DFT results

- Ge(111) with a LaIr5 overlayer: DFT (r2SCAN) specific interfacial energy -0.82 J/m^2
- CdSe(000-1) with a MoPt2Si3 overlayer: DFT (r2SCAN) specific interfacial energy 0.81 J/m^2
- Si(111) with a CoSi2 overlayer, with Ir segregated at the interface: DFT (r2SCAN) specific interfacial energy -0.06 J/m^2
- Si(111) with a TiRh3 overlayer: DFT (r2SCAN) specific interfacial energy -2.31 J/m^2
- β-Ga2O3(-201) with a MgB2 overlayer: DFT (r2SCAN) specific interfacial energy -2.32 J/m^2
- TiGe2 on diamond(001): DFT (r2SCAN) specific interfacial energy 3.79 J/m^2
- CdTe(001) with a Tm overlayer: DFT (r2SCAN) specific interfacial energy -2.06 J/m^2
- AlSb(110) with a Hf4CuSi4 overlayer: DFT (r2SCAN) specific interfacial energy 0.58 J/m^2
- 4H-SiC(0001) with a Pd overlayer: DFT (r2SCAN) specific interfacial energy -0.78 J/m^2
- 4H-SiC(0001) with a Co2P overlayer: DFT (r2SCAN) specific interfacial energy 1.28 J/m^2
- ZrIr2 on AlN(000-1): DFT (r2SCAN) specific interfacial energy 1.96 J/m^2
- Ge(001) with an Yb overlayer: DFT (r2SCAN) specific interfacial energy -2.02 J/m^2
- Si(110) with an AuAl2 overlayer: DFT (r2SCAN) specific interfacial energy 1.18 J/m^2
- ScAs on 4H-SiC(000-1): DFT (r2SCAN) specific interfacial energy 2.14 J/m^2
- Si(001) with a CaBi2 overlayer: DFT (r2SCAN) specific interfacial energy 0.41 J/m^2
- InP(001) with a V3Ir overlayer: DFT (r2SCAN) specific interfacial energy 1.07 J/m^2